formula & space group & functional & remark & result \\
\hline
KCdOF & P63mc & r2SCAN+rVV10 & - & total magnetic moment 0.00 μB/formula unit \\
UHf2O6 & C2/m & PBEsol+U & another spin order may be lower & magnetic moment 2.00 μB per formula unit \\
RuNi & P3m1 & revTPSS & - & total magnetic moment 0.21 μB per formula unit \\
Co3Pt12Zn & P4/mmm & DFT-r2SCAN & - & net moment 9.04 μB/formula unit \\
Mg4LaCePtCu & Amm2 & DFT-PBEsol & another spin order may be lower & magnetic moment per formula unit 0.78 μB \\
Fe3Ni2 & C2/m & DFT-HSE06 & - & total magnetic moment 10.53 μB/formula unit \\
ThU3C4 & Cmmm & DFT-r2SCAN & the magnetic order is undecided & total magnetic moment 0.15 μB per formula unit \\
YZnSi & I41md & DFT-r2SCAN & - & total magnetic moment 0.00 μB per formula unit \\